Simulation summary

DFT (PBE) predicts that LaRhAl₄Si₂ (lanthanum rhodium aluminum silicide) in P4/mmm, tetragonal has a unit cell volume (8 atoms) of 146.7 Å³.
PET-OMat-S (machine-learned potential) predicts that ordered In₀.₂₅Ga₀.₅Al₀.₂₅As in I4̄, tetragonal has a unit cell volume (16 atoms) of 401.3 Å³.
SevenNet-l3i5+D3(BJ) (machine-learned potential) predicts that antimonyl bromide in P4/nmm, tetragonal has a unit-cell volume (6 atoms) of 120.1 Å³.
DFT (PBEsol) predicts that Nb₂Sn₃Ge (niobium tin germanide) in Fdd2, orthorhombic has a cell volume of 1001 Å³ and a number of formula units Z of 8.
DFT-LDA gives Hf₄RuAlC₂ (hafnium ruthenium aluminum carbide) in P6̄m2, hexagonal a volume of the unit cell (8 atoms) of 121.4 Å³.
DFT (r2SCAN) predicts that AgSbSe in Pnma has a cell volume (Z = 4) of 354.0 Å³.
MACE-MPA-0 (machine-learned potential) predicts that rocksalt titanium(III) nitride has a conventional cell volume of 76.22 Å³, a number of formula units Z of 4 and a volume per atom of 9.527 Å³.
DFT (r2SCAN) predicts that antifluorite disodium selenide has a unit cell volume of 311.4 Å³, a number of formula units Z of 4 and a volume per atom of 25.95 Å³.
DFT (r2SCAN) predicts that silver tetrathioarsenate in Pmn2₁, orthorhombic has a unit-cell volume (Z = 2) of 361.3 Å³.
DFT (r2SCAN) gives Cd₂Si₂P₃Sb in C2, monoclinic a volume of the conventional unit cell of 372.0 Å³ and a number of formula units Z of 2.
DFT-LDA predicts that In2Ga4PAs5 in Pmm2 has a unit-cell volume of 281.4 Å³ and a number of formula units Z of 1.
SevenNet-l3i5 (machine-learned potential) gives GdTeSe₂O in P4/nmm, tetragonal a unit cell volume of 229.0 Å³, a number of atoms in the cell of 10 and a volume per atom of 22.90 Å³.
PET-OMat-S (machine-learned potential) predicts that Ag4Li3Zn in Im-3m has a cell volume of 253.8 Å³, a number of atoms in the cell of 16 and a volume per atom of 15.86 Å³.
DFT (r2SCAN) predicts that KRu₂Ge₂ (potassium ruthenium germanide) in I4/mmm, tetragonal has a unit-cell volume (Z = 2) of 202.3 Å³.
hybrid DFT (HSE06) gives Rh₄SiP in R3̄m, rhombohedral a volume of the unit cell (hexagonal axes, Z = 3) of 250.5 Å³.
DFT (r2SCAN) predicts that dilithium oxide in Pnma, orthorhombic has a unit cell volume of 90.72 Å³ and a number of atoms in the cell of 12.